Mg₂Al₃ (space group No. 166) | r2SCAN | magnesium electric field gradient (Vzz): 0.24 ×10²¹ V/m² | quadrupole asymmetry parameter for magnesium: 0.00 | absolute value of the nuclear quadrupole coupling constant of magnesium: 1.18 MHz | maximum magnesium nuclear quadrupole resonance (NQR) frequency: 0.353 MHz
Sc₅Co₄Pd (space group No. 123) | PET-OMat-S (machine-learned potential) | lowest zone-centre optic mode frequency (negative when imaginary): 57.42 cm^-1
CrSeS (space group No. 164) | r2SCAN | mean Cr spin magnetic moment including the spin polarization it induces: 1.49 μ_B
K₃Er₂TmO₆ (space group No. 12) | r2SCAN | ΔE(VB1–VB2): 0.00 eV
PbCuScSe₃ (space group No. 63) | r2SCAN | formation energy from the elements: -1.08 eV/atom
Y₄Sb₃Se (space group No. 65) | r2SCAN+rVV10 | imaginary part of the interband dielectric function at 3 eV: 9.5 | imaginary part of the interband dielectric function at 5 eV: 9.7
aluminum titanate (space group No. 58), biaxial ε∥ = +1%, (010) plane | r2SCAN | total energy per atom referenced to zero strain: 1.788 meV per atom | average in-plane stress (tensile positive): 2.840 GPa
MnP-type cobalt monophosphide | r2SCAN | one-dimensional rms displacement of Co atoms at 0 K: 0.038 angstrom | one-dimensional rms displacement of P atoms at 0 K: 0.043 angstrom
Sr₂Ti₄O₉F₂ (space group No. 12) | r2SCAN | Sr-projected ⟨ωph⟩: 118 cm^-1 | Ti-projected ⟨ωph⟩: 324 cm^-1 | O-projected ⟨ωph⟩: 426 cm^-1 | F-projected ⟨ωph⟩: 260 cm^-1
SrBi₂O₆ (space group No. 162) | HSEsol | net magnetic moment μ: 0.00 μ_B/atom
Zr2PI2 (space group P-3m1) | r2SCAN+rVV10 | reflectance at 450 nm: 32 % | reflectance at 550 nm: 21 % | reflectance at 633 nm: 27 % | reflectance at 650 nm: 29 %
Cu₂InAlSe₄ (space group No. 82), (1 0 2) face, top layer Se, then Cu₂InAlSe₂, from the bulk band edges | r2SCAN | surface ionization energy: 5.23 eV
TiP₂Se₆ (space group No. 146) | r2SCAN+rVV10 | bulk elastic modulus: 20 GPa
Ba5BiAt5 (space group C2/m) | r2SCAN+rVV10 | DOS(EF) (with SOC): 0.48 per eV per atom
NiZnP2 (space group P-3m1), (10-11) surface, no spin | r2SCAN (remark: perhaps lowered by a distortion) | E_surf: 0.64 J/m2
Ba₅Sb₂AsO (space group No. 36) | HSE06 | calculated band gap Eg: 0.57 eV